Computed values

r2SCAN with HSE06 band edges predicts that a lithium substitutional on calcium (LiCa) in gamma-Ca₃P₂O₈ (site 6c at 0 0 0.2) (remark: further charges may be stable) has a (1−/0) acceptor level above the valence band of 1.31 eV and a (1−/0) acceptor level below the conduction band of 6.17 eV.
HSE06 predicts that a missing sulfur atom (VS) in ZnCa₂BaS₄ (Cmcm) (site 4a at 0 0 0) (remark: further charges may be stable; The perfect crystal gains by a distortion that a defect or a carrier set off in another calculation, so it is probably unstable at 0 K, and these numbers are for the undistorted form) has a (1+/2+) double donor level above the valence band of 2.22 eV and a (1+/2+) double donor level below the conduction band of 0.82 eV.
HSE06 predicts that C on N's site in Li5La5Si4N12 (P-4b2) (site 4g at 0.21 0.71 0) has a (0/1+) donor level above the valence band of 0.84 eV, a (0/1+) donor level below the conduction band of 2.70 eV, a (1−/0) acceptor level above the valence band of 1.38 eV and a (1−/0) acceptor level below the conduction band of 2.15 eV.
HSE06 predicts that a native calcium interstitial (Caᵢ) in titanite-type CaGe₂O₅ (C2/c) (remark: further charges may be stable) has a (0/2+) transition level above the valence band of 3.84 eV and a (0/2+) transition level below the conduction band of 0.79 eV.
DD-RSH-CAM gives a potassium substitutional on barium (KBa) in Al₄BaO₇ (Pmn2₁) (remark: further charges may be stable) a (1−/0) acceptor level above the valence band of 2.63 eV and a (1−/0) acceptor level below the conduction band of 5.75 eV.
HSE06 gives antisite indium on the strontium sublattice (InSr) in In₂SrSe₄ (Fddd) (site 16f at 0.12 0.37 0.12) (remark: further charges may be stable) a (0/1+) donor level above the valence band of 0.92 eV, a (0/1+) donor level below the conduction band of 1.64 eV, a (1−/0) acceptor level above the valence band of 1.25 eV and a (1−/0) acceptor level below the conduction band of 1.31 eV.
r2SCAN+rVV10 with HSE06 band edges predicts that antisite germanium on the selenium sublattice (GeSe) in cristobalite-like GeSe₂ (I-42d) (remark: further charges may be stable) has a (0/2+) transition level above the valence band of 0.49 eV, a (0/2+) transition level below the conduction band of 1.88 eV, a (2−/0) transition level above the valence band of 1.57 eV and a (2−/0) transition level below the conduction band of 0.80 eV.
r2SCAN with HSE06 band edges gives a missing tantalum atom (VTa) in M-TaYO₄ (C2/c) (remark: further charges may be stable) a (5−/1−) transition level above the valence band of 2.58 eV and a (5−/1−) transition level below the conduction band of 3.14 eV.
PBE0 gives a missing oxygen atom complexed with a gallium substitutional on germanium (VO–GaGe) in rutile GeO₂ a (1−/1+) transition level above the valence band of 3.39 eV.
r2SCAN with HSE06 band edges predicts that a missing terbium atom (VTb) in Ag₂ErTbSe₄ (Cmm2) (remark: further charges may be stable; 4f levels left out) has a (2−/1+) transition level above the valence band of 0.11 eV, a (2−/1+) transition level below the conduction band of 1.71 eV, a (3−/2−) triple acceptor level above the valence band of 0.25 eV and a (3−/2−) triple acceptor level below the conduction band of 1.57 eV.
r2SCAN with HSE06 band edges predicts that Mn on Sb's site in K3Cd2SbO6 (C2/m) has a (0/1+) donor level above the valence band of 0.81 eV, a (0/1+) donor level below the conduction band of 2.52 eV, a (1−/0) acceptor level above the valence band of 1.31 eV and a (1−/0) acceptor level below the conduction band of 2.01 eV.
DD-RSH-CAM gives antisite strontium on the zinc sublattice (SrZn) in ZnSr₂O₃ (Pnma) a (1+/2+) double donor level above the valence band of 0.35 eV, a (1+/2+) double donor level below the conduction band of 5.43 eV, a (0/1+) donor level above the valence band of 1.33 eV and a (0/1+) donor level below the conduction band of 4.44 eV.
PBE0 gives a fluorine substitutional on oxygen complexed with a fluorine substitutional on oxygen (FO–FO) in cubic Y₂O₃ (Ia-3) a (0/2+) transition level above the valence band of 5.08 eV, a (1−/0) acceptor level above the valence band of 5.60 eV and a (2−/1−) double acceptor level above the valence band of 5.98 eV.
r2SCAN with HSE06 band edges predicts that Cu on Si's site in Si2ON2 (Cmc21) has a (3−/2−) triple acceptor level above the valence band of 5.53 eV and a (3−/2−) triple acceptor level below the conduction band of 1.08 eV.
r2SCAN gives a single vacancy complexed with a single vacancy (VSi–VSi) in Si a (0/1+) donor level above the valence band of 0.04 eV, a (1−/0) acceptor level above the valence band of 0.49 eV and a (2−/1−) double acceptor level above the valence band of 0.80 eV.
HSE06 predicts that an arsenic substitutional on sulfur (AsS) in ZnP₂S₆ (C2/c) (site 8f at 0.15 0.44 0.58) has a (0/1+) donor level above the valence band of 0.67 eV, a (0/1+) donor level below the conduction band of 2.37 eV, a (1−/0) acceptor level above the valence band of 1.48 eV and a (1−/0) acceptor level below the conduction band of 1.57 eV.
HSE06 predicts that antisite vanadium on the calcium sublattice in V₂CaO₆ (C2/m) has a (2+/3+) triple donor level above the valence band of 0.80 eV, a (2+/3+) triple donor level below the conduction band of 3.70 eV, a (1+/2+) double donor level above the valence band of 1.89 eV, a (1+/2+) double donor level below the conduction band of 2.61 eV, a (0/1+) donor level above the valence band of 3.47 eV and a (0/1+) donor level below the conduction band of 1.04 eV.
HSE06 predicts that a beryllium substitutional on boron (BeB) in Tl₃BS₃ (P2₁/m) has a (1−/1+) transition level above the valence band of 0.26 eV and a (1−/1+) transition level below the conduction band of 1.50 eV.
HSE06 predicts that Mg on Si's site next to P on Si's site in α-quartz SiO2 (P3221) (remark: the host may rearrange around Mg_Si–P_Si(+1)) has a (0/1+) donor level above the valence band of 1.28 eV and a (0/1+) donor level below the conduction band of 6.50 eV.
HSE06 gives Al on Mg's site in MgCdSi2As4 (I-4) a (0/1+) donor level above the valence band of 1.86 eV and a (0/1+) donor level below the conduction band of 0.03 eV.
r2SCAN+rVV10 with HSE06 band edges gives a missing hydrogen atom (VH) in C₂₂H₁₄ (P2₁) (site 2a at 0.28 0.11 0.93) a (1−/0) acceptor level above the valence band of 2.49 eV and a (1−/0) acceptor level below the conduction band of 0.48 eV.
r2SCAN+rVV10 with HSE06 band edges gives a tin substitutional on indium (SnIn) in InSbS₃ (Pnma) (remark: further charges may be stable) a (1−/1+) transition level above the valence band of 1.83 eV and a (1−/1+) transition level below the conduction band of 0.30 eV.
r2SCAN with HSE06 band edges predicts that a missing silicon atom (VSi) in 27R-SiC (R3m) (site 3a at 0 0 0.44) has a (1+/2+) double donor level above the valence band of 1.33 eV, a (1+/2+) double donor level below the conduction band of 1.59 eV, a (2−/1−) double acceptor level above the valence band of 2.49 eV and a (2−/1−) double acceptor level below the conduction band of 0.43 eV.
HSE06 gives an antimony substitutional on tellurium (SbTe) in Zr₂CaTeO₈ (Cmmm) (remark: further charges may be stable) a (1−/0) acceptor level above the valence band of 0.65 eV and a (1−/0) acceptor level below the conduction band of 3.29 eV.